DFT results

Formula & Space group & System & Method & Remark & Result \\
\hline
B4 magnesium selenide & - & vacancy on the Se sublattice & r2SCAN+rVV10 with HSE06 band edges & further charges may be stable & emission width at 300 K (hole capture at charge 0) 0.61 eV \\
In$_{2}$LaY$_{2}$ & P4/mbm & - & r²SCAN & - & volume 29.9 Å³ per atom \\